Q: What does SCAN+rVV10 give for LaPtSi (No. 109)?
A: The unit cell volume (12 atoms) is 260.3 Å³ and the volume per atom is 21.69 Å³.

Task: estimate the PET-MAD-S 1.6+D3(BJ) (machine-learned potential) result for Ga$_{7}$P$_{3}$Sb$_{4}$ (No. 160).
Answer: unit-cell volume (hexagonal axes) 1035 Å³ and number of atoms in the cell 42

Q: What does PBEsol give for half-Heusler LuNiSb?
A: The unit cell volume is 235.7 Å³ and the number of formula units Z is 4.

Q: What does PBEsol give for HfZrSi$_{2}$O$_{8}$ (No. 6)?
A: The volume of the unit cell is 127.7 Å³ and the number of formula units Z is 1.

Task: estimate the r2SCAN+U result for CsVF4 (P4/mmm).
Answer: volume of the conventional unit cell (6 atoms) 101.9 Å³

Task: estimate the PBEsol result for full-Heusler Ru$_{2}$MnSn (remark: not the ground state).
Answer: unit cell volume 232.7 Å³ and number of atoms in the cell 16

Task: estimate the HSE06 result for Hf$_{4}$CO$_{3}$ (No. 221).
Answer: unit cell volume 94.48 Å³ and number of atoms in the cell 8

Task: estimate the PBE result for Tm$_{3}$S$_{4}$ (No. 221).
Answer: unit cell volume 157.6 Å³, number of atoms in the cell 7 and volume per atom 22.51 Å³

Task: estimate the HSE06 result for LaOBr (P4/nmm).
Answer: unit cell volume 137.8 Å³, number of formula units Z 2 and volume per atom 22.96 Å³

Task: estimate the r2SCAN+U result for Pu2ClF4 (R-3m).
Answer: volume of the unit cell (hexagonal axes, 21 atoms) 347.8 Å³

Task: estimate the PET-OMAD-S (machine-learned potential) result for ScInN$_{2}$ (No. 115).
Answer: unit cell volume 59.36 Å³ and number of formula units Z 1

Task: estimate the PBE+D3(BJ) result for MoReS4 (Pm).
Answer: cell volume (Z = 1) 102.1 Å³

Task: estimate the PBEsol result for GeScInSe4 (I-4m2, #119).
Answer: unit cell volume 327.8 Å³, number of atoms in the cell 14 and volume per atom 23.41 Å³

Q: What does optB88-vdW give for SiCN$_{2}$ (No. 31)?
A: The cell volume V (Z = 2) is 72.53 Å³.

Task: estimate the EAM (force field) result for FePtNi (No. 156).
Answer: conventional cell volume (3 atoms) 36.40 Å³

Task: estimate the r²SCAN result for ScPtCuZn (No. 216).
Answer: cell volume (Z = 4) 244.4 Å³

Q: What does PBEsol give for TiAu$_{2}$ (No. 129)?
A: The unit cell volume (6 atoms) is 99.82 Å³.

Task: estimate the r²SCAN result for Ba$_{3}$LaO$_{4}$ (No. 166).
Answer: cell volume (hexagonal axes, Z = 3) 486.7 Å³

Q: What does r²SCAN give for Pt$_{3}$CuAl (No. 65)?
A: The volume of the conventional unit cell is 283.2 Å³ and the number of atoms in the cell is 20.

Q: What does HSE06 give for BaPbO3 (Imma)?
A: The volume of the unit cell (Z = 4) is 310.9 Å³ and the volume per atom is 15.55 Å³.

Task: estimate the PBE result for Pb$_{7}$S$_{4}$Se$_{3}$ (No. 166).
Answer: unit cell volume (hexagonal axes) 1190 Å³ and number of formula units Z 3

Task: estimate the PET-OMat-S (machine-learned potential) result for SrAg2Si2 (I4/mmm).
Answer: unit cell volume 205.0 Å³ and number of formula units Z 2

Task: estimate the LAK result for perovskite potassium tantalate.
Answer: cell volume 64.59 Å³ and number of atoms in the cell 5

Q: What does r2SCAN+rVV10 give for RbHTe$_{2}$O$_{6}$F$_{2}$ (No. 1)?
A: The volume of the unit cell (12 atoms) is 187.9 Å³.

Task: estimate the r²SCAN result for KFe$_{2}$S$_{3}$ (No. 63).
Answer: volume of the conventional unit cell 552.5 Å³ and number of atoms in the cell 24

Q: What does PBEsol give for TaRuCoAl9 (R3)?
A: The volume of the conventional unit cell (hexagonal axes, Z = 3) is 531.6 Å³ and the volume per atom is 14.77 Å³.

Task: estimate the r2SCAN+rVV10 result for AgAlTeSe (No. 24).
Answer: unit-cell volume (16 atoms) 434.6 Å³

Q: What does HSE06 give for CuAgHgSiSe2Te2 (C2)?
A: The unit-cell volume (16 atoms) is 433.6 Å³.

Q: What does r²SCAN give for TaMnB$_{4}$ (No. 191)?
A: The cell volume V is 51.36 Å³, the number of formula units Z is 1 and the volume per atom is 8.560 Å³.

Q: What does LAK give for InAlTe$_{3}$ (No. 221)?
A: The unit cell volume (5 atoms) is 166.1 Å³ and the volume per atom is 33.21 Å³.

Q: What does r²SCAN give for GeAs$_{4}$O$_{12}$ (No. 60)?
A: The unit cell volume is 855.4 Å³ and the number of formula units Z is 4.

Q: What does r²SCAN give for HfCo$_{4}$Zn$_{8}$ (No. 139)?
A: The unit-cell volume (Z = 2) is 348.7 Å³.